Simulation summary

MnCoPd3Ni3 (P4mm) | DFT-PBE (remark: another spin order may be lower) | total spin moment 8.36 μB per formula unit
Pt₅NiP (platinum nickel phosphide) (P4/mmm) | rSCAN | total spin moment 0.00 μB per formula unit
RbLi3Br4 (Cmc21) | r²SCAN+rVV10 | total spin moment 0.00 μB per formula unit
Ca₃Ni₇Ge₂ (calcium nickel germanide) (R3̄m) | DFT-r2SCAN | total spin moment 0.00 μB per formula unit
Ca₂Pd₃O₅ (calcium palladium oxide) (P4₂/nmc) | DFT-r2SCAN | total spin moment 0.00 μB per formula unit
LaPt₃Al₂ intermetallic (P6/mmm) | DFT-r2SCAN | total spin moment 0.00 μB per formula unit
BaMn2Ge2 (I4/mmm) | HSEsol (remark: other calculations of this phase find no net moment) | total spin moment 7.77 μB per formula unit
PtSb₂(PO₄)₂(P₂O₇)₂ (R3̄) | r²SCAN+rVV10 | total spin moment 0.00 μB per formula unit
LuCoC₂ (lutetium cobalt carbide) (Amm2) | r²SCAN+D3 | total spin moment 0.00 μB per formula unit
CuPSe2 (P21/c) | r²SCAN+rVV10 | total spin moment 0.00 μB per formula unit
NaAgF₂ (sodium silver fluoride) (Fd3̄m) | DFT-r2SCAN | total spin moment 0.00 μB per formula unit
Fe₃AuN (iron gold nitride) (Pm3̄m) | DFT-r2SCAN | total spin moment 8.14 μB per formula unit